{"formula": "BeTlCl3", "sg": "C2/m, #12", "xc": "r2SCAN", "unit cell volume [Å³]": 504.9, "number of atoms in the cell": 20, "volume per atom [Å³]": 25.24}
{"formula": "α′-Ag3In", "sg": "Pm-3m, #221", "xc": "PBEsol", "unit cell volume [Å³]": 70.96, "number of atoms in the cell": 4}
{"formula": "HgZnTe2", "sg": "P-4m2, #115", "xc": "PBE", "cell volume V [Å³]": 133.4, "number of formula units Z": 1}
{"formula": "CoNiZn2", "sg": "P4/mmm, #123", "xc": "HSE06", "cell volume V [Å³]": 46.57, "number of formula units Z": 1, "volume per atom [Å³]": 11.64}
{"formula": "CdZn3S4", "sg": "P-43m", "xc": "HSE06+D3", "unit-cell volume (8 atoms) [Å³]": 163.6, "volume per atom [Å³]": 20.45}
{"formula": "GaIn3O6", "sg": "R3, #146", "xc": "MACE-MPA-0 (machine-learned potential)", "conventional cell volume (hexagonal axes) [Å³]": 370.1, "number of formula units Z": 3, "volume per atom [Å³]": 12.34}
{"formula": "Hf2PtAu", "sg": "P2_1/m, #11", "xc": "r2SCAN", "conventional cell volume (8 atoms) [Å³]": 154.4, "volume per atom [Å³]": 19.30}
{"formula": "Ag3CuAu2In2", "sg": "Pmm2", "xc": "PBEsol", "remark": "doubtful", "volume of the unit cell [Å³]": 140.5, "number of formula units Z": 1}
{"formula": "Rh6PbAs4", "sg": "P-6m2, #187", "xc": "r2SCAN", "unit cell volume [Å³]": 173.2, "number of atoms in the cell": 11}
{"formula": "Sc3FeN", "sg": "Pm-3m, #221", "xc": "PBEsol", "volume of the conventional unit cell (5 atoms) [Å³]": 80.42}
{"formula": "CuInGe2P4", "sg": "P-3m1, #164", "xc": "r²SCAN+rVV10", "conventional cell volume [Å³]": 172.6, "number of atoms in the cell": 8}
{"formula": "Sr4GeSeI2", "sg": "P2/m", "xc": "HSE06", "conventional cell volume (Z = 1) [Å³]": 295.9, "volume per atom [Å³]": 36.98}
{"formula": "Be2TeO", "sg": "P-4m2, #115", "xc": "PBEsol", "volume of the conventional unit cell [Å³]": 52.87, "number of formula units Z": 1}
{"formula": "TaCrSiC3", "sg": "P3m1, #156", "xc": "r2SCAN", "cell volume [Å³]": 71.72, "number of atoms in the cell": 6, "volume per atom [Å³]": 11.95}
{"formula": "NaAgCo2O4", "sg": "C2/m, #12", "xc": "PBE", "unit cell volume [Å³]": 165.5, "number of atoms in the cell": 16}
{"formula": "BaAs2F8", "sg": "C2/m", "xc": "SevenNet-l3i5+D3(BJ) (machine-learned potential)", "unit cell volume [Å³]": 326.0, "number of formula units Z": 2}